Simulation summary

crystal & space group & system & method & remark & result & lab value \\
\hline
Cu₂VGe & I4/mmm & - & PBEsol & - & ρ_calc 8.168 g cm⁻³; mean nearest-neighbour (NN) spacing 2.530 Å; a-axis lattice constant 3.579 Å; c-axis lattice parameter 7.959 Å; avg. NN distance at the Cu site (12 neighbors) 2.627 Å & - \\
PbO2 & P-3m1 & - & r2SCAN & - & E_form -0.82 eV/atom & PbO2 (P42/mnm): formation enthalpy = -274.47 kJ/mol (298 K) \\
Al₄Ir₃Rh & I4/mmm & - & r2SCAN & - & imaginary dielectric function ε2 (interband only) at 0.5 eV 25; imaginary dielectric function ε2 (interband only) at 0.75 eV 27; imaginary dielectric function ε2 (interband only) at 1 eV 27; imaginary dielectric function ε2 (interband only) at 1.25 eV 24; imaginary dielectric function ε2 (interband only) at 1.5 eV 20; imaginary dielectric function ε2 (interband only) at 2 eV 15 & - \\
CuY & Pm-3m & - & r2SCAN & - & imaginary dielectric function ε2 (interband only) at 0.5 eV 42; imaginary dielectric function ε2 (interband only) at 0.75 eV 47; imaginary dielectric function ε2 (interband only) at 1 eV 36; imaginary dielectric function ε2 (interband only) at 1.25 eV 13; imaginary dielectric function ε2 (interband only) at 1.5 eV 6.9; imaginary dielectric function ε2 (interband only) at 2 eV 5.0 & - \\
PdO₂F₂ & P-1 & - & r²SCAN+rVV10 & - & CBM effective mass 2.10 m0 & - \\
RuCo₇ & Fm-3m & - & r2SCAN & - & E_form 0.07 eV/atom & - \\
F-43m AlP(110) on F-43m GaP(110) & - & - & r²SCAN+rVV10 & - & valence band offset Ev(film) − Ev(substrate) -0.58 eV & the interface of AlP with GaP (zincblende): valence band offset = 0.55 eV (GaP's edge is the higher) \\
Hf₂CP & P6₃/mmc & - & HSE06 & - & E_form -1.23 eV/atom & - \\
LiNbO3-type InFeO₃ & - & - & r2SCAN & - & total magnetic moment per atom 0.00 Bohr magnetons per atom & - \\
Al₂Fe₃Si₄ & Cmcm & mobile holes (h⁺) & r²SCAN + SOC & The undoped crystal's own electrons and holes change the coefficient by 10 μV/K or more up to 10²¹ per cm³ at 300 K, up to 10²¹ at 600 K and up to 10²¹ at 900 K, and the second set's often at heavier doping and lower temperature too. Those values hang on the overlap, and on giving electrons and holes the same relaxation time & max. power factor/τ (T = 300 K) 0.0022 ×10¹⁰ W/(m K² s); max. power factor/τ (T = 600 K) 0.087 ×10¹⁰ W/(m K² s); max. power factor/τ (T = 900 K) 0.62 ×10¹⁰ W/(m K² s) & - \\
Ga₂Ir₂Ca & P4/nmm & - & r2SCAN & - & bulk modulus K 133 GPa & - \\
Cs₃TaO₈ & I-42m & - & r²SCAN shifted to the HSE06 gap & - & direct optical absorption onset E_onset at 1 μm⁻¹ 5.63 eV; calculated absorption onset relative to the band gap 0.22 eV; direct optical absorption onset E_onset at 10 μm⁻¹ 6.09 eV; coefficient of direct absorption for 589 nm light 0.00 per μm; η_max of an ideal 0.5 μm thick solar cell (direct transitions only) 0.0 % & - \\
CsBaAs & F-43m & (111) surface & r2SCAN & may be polar & surface formation energy 0.23 J m-2 & - \\
In₄Sn₃O₁₂(100) (P-1) covered by VIr₃(110) (Pm-3m) & - & - & r²SCAN+rVV10 & this method failed a lab check: work of separation & ideal work of separation (W_sep) 2.46 J m-2 & - \\
CrVO4-type TiPO₄ & - & - & HSE06 & - & largest unsigned sphere-projected magnetic moment among titanium sites 0.69 μ_B & - \\
NbBr₃Cl & C2/m & - & r²SCAN + SOC & - & hole-band spin splitting 0.00 meV; linear spin-splitting coefficient for holes 0.00 eV Å; spin splitting ΔCB 0.00 meV; spin-splitting parameter α of the conduction band 0.00 eV Å & - \\